formula; theory; cell volume [Å³]; number of formula units Z
c-boron monoarsenide; r2SCAN; 109.5; 4